Calculated properties

Within DFT-r2SCAN, MgPd2Pb [Fm-3m] is found to have a unit cell volume (16 atoms) of 284.0 Å³.

franklinite (ZnFe₂O₄) was studied in BLYP, where its unit cell volume (Z = 8) equals 632.2 Å³.

BaAgPO4 [I-4] was studied in DFT-HSE06, where its unit cell volume (14 atoms) equals 268.0 Å³.

Within PBE+D3(BJ), 1T-SnSe₂ is found to have a unit cell volume (Z = 1) of 76.72 Å³.

RbCaCl₃ [P4/mmm] was studied in r2SCAN+rVV10, where its unit cell volume equals 141.2 Å³ and its number of atoms in the cell equals 5.

Mg₃HgSe₄ [Cmmm] was studied in SevenNet-0 (machine-learned potential), where its unit cell volume equals 352.2 Å³ and its number of atoms in the cell equals 16.

Within MACE-MPA-0 (machine-learned potential), Ag₂O [Pnma] is found to have a unit cell volume of 177.0 Å³ and a number of formula units Z of 4.

CdHgS2 [R3m] was studied in rev-vdW-DF2, where its unit cell volume (hexagonal axes) equals 311.6 Å³ and its number of formula units Z equals 3.

Within vdW-DF-cx, TaPtSe4 [P2/m] is found to have a unit cell volume of 134.1 Å³ and a number of formula units Z of 1.

YRbO₂ [R3̄m] was studied in DFT-HSE06, where its unit cell volume (hexagonal axes) equals 233.5 Å³ and its number of formula units Z equals 3.

VNO₅ [P4/nmm] was studied in r2SCAN+D3(BJ), where its unit cell volume equals 143.0 Å³, its number of formula units Z equals 2 and its volume per atom equals 10.22 Å³.

Within DFT-PBEsol, PbGe₃Te₄ [Cm] is found to have a unit cell volume (16 atoms) of 443.1 Å³ and a volume per atom of 27.69 Å³.